Calculated properties

When Sb3AsS6 (P2_1/m) is calculated with r2SCAN+rVV10, the mean on site force constant (Sb) is 117 N/m, the mean on site force constant (As) is 110 N/m and the mean on site force constant (S) is 93 N/m.
When orthorhombic MoGe2 (evaluated at temperature T = 600 K) is calculated with r²SCAN (remark: metallic, and in good metals electrons carry most of the heat; the lattice part leaves out scattering by electrons, so may be too high), the lattice thermal conductivity is 8.1 W/(m K), the isotopically pure lattice thermal conductivity is 8.9 W/(m K), the lattice thermal conductivity in 100 nm grains is 6.1 W/(m K), the lattice thermal diffusivity is 3.2 mm²/s, the isochoric heat capacity is 2.58 MJ/(m³ K) and the heat capacity weighted anharmonic linewidth percent of frequency is 0.82.